r²SCAN gives AgCuOsCl₆ [P3̄1c] a chlorine 3p occupation number per atom of 5.4 and a DOS-weighted average of E − E_VBM over occupied Cl 3p states of -4.15 eV. r²SCAN gives a (100)-oriented surface of Pr₂Tl [Pmmn] (Pr₂Tl termination above Pr₂Tl) a work function Φ of 3.41 eV.